Simulation summary

Q: What does r2SCAN give for CaGa₃In [Pmn2₁]?
A: The second-order elastic constant C11 is 104 GPa, the second-order elastic constant C12 is 25.5 GPa, the second-order elastic constant C13 is 27.6 GPa, the second-order elastic constant C22 is 84.9 GPa, the second-order elastic constant C23 is 51.4 GPa and the second-order elastic constant C33 is 88.4 GPa.

Q: What does r2SCAN give for CoGa₁₂U₄ [Im-3m]?
A: The second-order elastic constant C11 is 187 GPa, the second-order elastic constant C12 is 54.4 GPa and the second-order elastic constant C44 is 80.8 GPa.

Q: What does r2SCAN give for BeF₄Sr [P2₁/c]?
A: The second-order elastic constant C44 is 28.4 GPa, the second-order elastic constant C55 is 19.1 GPa, the second-order elastic constant C66 is 38.8 GPa, the second-order elastic constant C15 is -9.8 GPa, the second-order elastic constant C25 is 1.2 GPa and the second-order elastic constant C35 is -7.4 GPa.

Task: estimate the r2SCAN+rVV10 result for NSnSr₃ [Pm-3m].
Answer: second-order elastic constant C11 79.4 GPa, second-order elastic constant C12 30.9 GPa and second-order elastic constant C44 34.3 GPa

Task: estimate the r2SCAN+rVV10 result for Cs₂Se₄Te [C2/m].
Answer: second-order elastic constant C11 32.4 GPa, second-order elastic constant C12 18.3 GPa, second-order elastic constant C13 11.7 GPa, second-order elastic constant C22 30.7 GPa, second-order elastic constant C23 12.5 GPa and second-order elastic constant C33 31.4 GPa

Task: estimate the r2SCAN result for CaIn₂Mg₂Sr [P-3m1].
Answer: second-order elastic constant C11 89.4 GPa, second-order elastic constant C12 19.2 GPa, second-order elastic constant C13 13.0 GPa, second-order elastic constant C33 47.0 GPa, second-order elastic constant C44 20.3 GPa and second-order elastic constant C14 1.0 GPa

Q: What does r2SCAN give for Tutton salt K₂Zn(SeO₄)₂·6H₂O?
A: The second-order elastic constant C44 is 9.7 GPa, the second-order elastic constant C55 is 16.4 GPa, the second-order elastic constant C66 is 8.7 GPa, the second-order elastic constant C15 is -4.4 GPa, the second-order elastic constant C25 is 0.3 GPa and the second-order elastic constant C35 is 0.0 GPa.

Task: estimate the r2SCAN+rVV10 result for Ba₃I₂P₃ [Pnma].
Answer: second-order elastic constant C44 16.4 GPa, second-order elastic constant C55 13.8 GPa and second-order elastic constant C66 23.6 GPa